Calculated properties

Ta<sub>3</sub>Te<sub>2</sub>Se<sub>4</sub> (P-6m2, no. 187) / r2SCAN+rVV10 / formation energy -0.73 eV atom⁻¹
HfTi<sub>2</sub>N<sub>4</sub> (Cmcm, no. 63) / DFT-r2SCAN (remark: metallic, and in good metals electrons carry most of the heat) / Pugh ratio (K/G) 1.57 / longitudinal elastic wave velocity (v<sub>l</sub>) 8.03 km/s / shear sound velocity 4.71 km/s / average speed of sound 5.22 km/s / Debye temperature (Θ<sub>D</sub>) 715 K / κ<sub>min</sub> 2.1 W m-1 K-1
Ba<sub>2</sub>TiSnO<sub>6</sub> (Fm-3m, no. 225), F replacing O / r2SCAN with HSE06 band edges (remark: further charges may be stable) / number of unpaired electrons in the +1 charge state 0.00 / number of unpaired electrons in the 0 charge state 1
CrWSiO<sub>8</sub> (C222<sub>1</sub>, no. 20) / r2SCAN+rVV10 / net spin moment 0.00 μ_B/atom
La<sub>2</sub>OsO<sub>5</sub> (I4/m, no. 87) / DFT-r2SCAN / electric field gradient V<sub>zz</sub> at La 5.81 ×10²¹ V/m² / asymmetry parameter of the electric field gradient at La 0.61 / unsigned quadrupole coupling constant (QCC) of La 28.9 MHz / highest La NQR frequency 5.96 MHz
MnFeSi<sub>2</sub> (P2<sub>1</sub>, no. 4), (102) surface plane / DFT-r2SCAN / work function Φ 4.45 eV
Zn<sub>4</sub>SSe<sub>3</sub> (P3m1, no. 156), neutral Cu in an interstitial position, supercell of 32 atoms / DFT-r2SCAN (remark: doubtful: the moment doesn't fit the electron count, so bands are partly filled on this k-mesh) / cell spin magnetic moment 0.667 μB / maximum spin magnetic moment on a single atom 0.127 μB
Pa<sub>3</sub>N<sub>4</sub>Se (P4/mmm, no. 123) / DFT-r2SCAN / Pa 6d projected DOS at the Fermi level (states/eV per Pa atom) 0.080 / Pa 5f projected DOS at the Fermi level (states/eV per Pa atom) 0.40 / N 2p projected DOS at the Fermi level (states/eV per N atom) 0.008 / Se 4p projected DOS at the Fermi level (states/eV per Se atom) 0.006
SrEuCu2S2F2 (P4mm) / DFT-r2SCAN / Bader volume averaged over Sr sites 16.5 Å3 / Bader volume averaged over Eu sites 17.8 Å3 / Bader volume averaged over Cu sites 12.6 Å3 / Bader volume averaged over S sites 23.4 Å3 / Bader volume averaged over F sites 13.1 Å3
alpha-Sn<sub>2</sub>P<sub>2</sub>O<sub>7</sub> / DFT-r2SCAN / E(VB) − E(VB−1) 0.07 eV
PbZn<sub>3</sub>Se<sub>4</sub> (P-43m, no. 215), at the lattice parameters of PbZn<sub>3</sub>S<sub>4</sub> / MACE-MPA-0 (machine-learned potential) / lowest ω<sub>opt</sub>(Γ) (< 0 if imaginary) -44.33 cm-1
Y3InS (Cmcm) / r2SCAN+rVV10 / number of electrons in occupied 4d states per Y atom 2.1 / barycentre of the filled part of the Y 4d band referenced to the Fermi energy -2.03 eV / number of electrons in occupied 5s states per In atom 1.2 / barycentre of the filled part of the In 5s band referenced to the Fermi energy -5.53 eV / number of electrons in occupied 5p states per In atom 2.6 / barycentre of the filled part of the In 5p band referenced to the Fermi energy -1.50 eV
Gd2MoO6 (I41/acd) / r2SCAN and HSE06 / electronic dielectric constant 4.12 / ε<sub>ionic</sub> 11.3 / real part of the refractive index 2.03 / refractive index anisotropy (Δn) 0.002 / optical reflectivity at photon energies below E<sub>g</sub> 0.116 / α<sub>el</sub> 14.6 Å³ per formula unit
Mo<sub>3</sub>Os–Al<sub>2</sub>O<sub>3</sub> interface / DFT-r2SCAN (remark: a learned potential made the glass; this method failed a lab check: effective work function on HfO₂) / effective work function 3.920 eV
Ca3SbAs (Pmmn) / r2SCAN+rVV10 / m*<sub>h</sub>,b 0.22 mₑ / effective mass of holes in the c direction 1.7 mₑ / hole mass along the a-axis 1.9 mₑ
Ba<sub>2</sub>HOAt (C2/m, no. 12) / r2SCAN+rVV10 shifted to the HSE06 gap / refractive index at 589 nm in a direction 16° from the a axis 2.04 / n(589 nm) at 45° from c 2.07 / refractive index n along [010] at λ = 589 nm 2.08